{"compound": "ordered CaSe₀.₂S₀.₈", "space_group": "No. 12", "method": "r2SCAN meta-GGA", "bulk modulus [GPa]": 59}
{"compound": "CdGa₆GeAs₈", "space_group": "No. 44", "method": "r2SCAN meta-GGA", "bulk modulus [GPa]": 68}
{"compound": "La2Pt6AlB", "space_group": "I4mm", "method": "r2SCAN meta-GGA", "bulk modulus [GPa]": 150}
{"compound": "Mg₄ZrAg₅", "space_group": "No. 123", "method": "r2SCAN meta-GGA", "bulk modulus [GPa]": 77}
{"compound": "Co₂O₃", "space_group": "No. 61", "method": "r²SCAN+U", "bulk modulus [GPa]": 279}
{"compound": "Na₂PbBr₄", "space_group": "No. 65", "method": "MACE-MPA-0 (machine-learned potential)", "bulk modulus [GPa]": 12}
{"compound": "YHfZn₁₇", "space_group": "No. 160", "method": "r2SCAN meta-GGA", "bulk modulus [GPa]": 104}
{"compound": "K₄InCl₅", "space_group": "No. 12", "method": "r²SCAN+rVV10", "bulk modulus [GPa]": 22}
{"compound": "Fe2CoSi", "space_group": "Immm", "method": "r2SCAN meta-GGA", "bulk modulus [GPa]": 194}
{"compound": "Al₂SiO₄F₂", "space_group": "No. 62", "method": "r2SCAN meta-GGA", "bulk modulus [GPa]": 165, "lab value": "bulk modulus = 170.1 GPa (topaz, single crystal, 293 K, Reuss value from single-crystal elastic constants)"}
{"compound": "ZnIn₄", "space_group": "No. 139", "method": "r2SCAN meta-GGA", "bulk modulus [GPa]": 45}
{"compound": "MgTaN₂", "space_group": "No. 194", "method": "r2SCAN meta-GGA", "bulk modulus [GPa]": 241}
{"compound": "V₅Mn₄Pd", "space_group": "No. 123", "method": "r2SCAN meta-GGA", "bulk modulus [GPa]": 100}
{"compound": "LaSbS3", "space_group": "P21/c", "method": "r²SCAN+D4", "bulk modulus [GPa]": 14}
{"compound": "ScMoF₆", "space_group": "No. 225", "method": "r²SCAN+U", "bulk modulus [GPa]": 101}
{"compound": "Ti₃MnC₂As₂", "space_group": "No. 156", "method": "r2SCAN meta-GGA", "bulk modulus [GPa]": 168}
{"compound": "ordered PbSnAs₀.₅Sb₁.₅", "space_group": "No. 12", "method": "PET-OMAD-S (machine-learned potential)", "bulk modulus [GPa]": 54}
{"compound": "In8W7Se14S8", "space_group": "P-6", "method": "r2SCAN meta-GGA", "bulk modulus [GPa]": 25}
{"compound": "BaPtS₂", "space_group": "No. 63", "method": "r²SCAN+rVV10", "bulk modulus [GPa]": 47}
{"compound": "KMgAs", "space_group": "No. 129", "method": "r2SCAN meta-GGA", "bulk modulus [GPa]": 30}
{"compound": "Pd₆Cu₂Al", "space_group": "No. 69", "method": "r2SCAN meta-GGA", "bulk modulus [GPa]": 175}
{"compound": "Ac₂Ge₂Te", "space_group": "No. 166", "method": "r²SCAN+D4", "bulk modulus [GPa]": 58}
{"compound": "Ti3V2Mn3", "space_group": "Immm", "method": "r2SCAN meta-GGA", "bulk modulus [GPa]": 101}
{"compound": "Ti₅Cu₃Pt₂", "space_group": "No. 156", "method": "EAM (force field)", "bulk modulus [GPa]": 123}
{"compound": "Ac2AgPO2", "space_group": "R3m", "method": "r2SCAN meta-GGA", "bulk modulus [GPa]": 91}
{"compound": "BaSrYNbO₆", "space_group": "No. 86", "method": "r2SCAN meta-GGA", "bulk modulus [GPa]": 146}
{"compound": "Cr₅Te₄Se₄", "space_group": "No. 12", "method": "r2SCAN meta-GGA", "bulk modulus [GPa]": 50}
{"compound": "YTiSi", "space_group": "P4/nmm", "method": "DFT (PBEsol)", "bulk modulus [GPa]": 96}
{"compound": "RbCuZnS₂", "space_group": "No. 67", "method": "PET-MAD-S 1.6 (machine-learned potential)", "bulk modulus [GPa]": 26}
{"compound": "Pt3Si", "space_group": "C2/m", "method": "r2SCAN meta-GGA", "bulk modulus [GPa]": 219}
{"compound": "PoTe", "space_group": "No. 225", "method": "r²SCAN+rVV10", "bulk modulus [GPa]": 55}
{"compound": "WMoRhPt", "space_group": "No. 47", "method": "r2SCAN meta-GGA", "bulk modulus [GPa]": 307}